DFT results

compound  symmetry  functional  remark  onset of direct absorption at 1 per μm [eV]  theoretical onset above band gap [eV]  onset of direct absorption at 10 per μm [eV]  direct absorption at 589 nm [per μm]  efficiency of an ideal solar cell 0.5 μm thick by direct absorption [%]
AlO₄RbSi  P6₃  r²SCAN shifted to the HSE06 gap  -  7.89  1.51  8.36  0.00  0.0
Nd3MnAlS7  P63  r²SCAN shifted to the HSE06 gap  4f levels left out  2.99  0.11  3.42  0.00  4.5